β-GaO(OH)
functional: r²SCAN
net spin moment: 0.00 Bohr magnetons per atom

LiBaBi in P63/mmc, (11-20) surface, 9.9 Å film
functional: HSE
surface electron affinity χ: 2.45 eV

Mo(S1−xTex)2 (x = 0.1165) in No. 194, random substitutional alloy
functional: HSE
calculated band gap Eg: 1.49 eV

In2Ti2O7 in No. 12, In antisite on the Ti site (In(Ti)), growth conditions giving the lowest defect formation energy
functional: r2SCAN with HSE06 band edges
defect formation energy at the valence band maximum (q = +3): 0.04 eV
defect formation energy at the valence band maximum (q = +2): -0.31 eV
defect formation energy at the valence band maximum (q = -1): 3.88 eV